Computed values

compound	space group	theory	conventional cell volume [Å³]	number of atoms in the cell
CaLaRh2	Fm-3m	r2SCAN+rVV10	335.3	16